crystal & symmetry & theory & magnetocrystalline anisotropy (MCA) [meV per magnetic atom] & spin magnetization [T] \\
\hline
Ca₂MnPd₉ & P4/mmm & r²SCAN + SOC & -0.12 & 0.31 \\